Simulation summary

- monoclinic Ca$_{4}$Pd$_{2}$Au$_{5}$ [P2/m, monoclinic]: r²SCAN imaginary part of the interband dielectric function at 3 eV 6.2, imaginary part of the interband dielectric function at 5 eV 5.2
- vacancy-ordered double perovskite Cs$_{2}$TeI$_{6}$: r²SCAN+rVV10 shifted to the HSE06 gap long-wavelength refractive index 2.52, high-frequency dielectric constant 6.35, refractive index at a wavelength of 589 nm 3.45, direct absorption edge (α = 1 μm⁻¹) 2.13 eV, calculated optical absorption onset relative to E$_{g}$ 0.36 eV, direct absorption edge (α = 10 μm⁻¹) 2.20 eV